Simulation summary

Task: estimate the PET-OMat-S (machine-learned potential) result for V$_4$Co$_4$SnSi$_3$ in P-43m.
Answer: unit cell volume 168.1 Å³ and number of atoms in the cell 12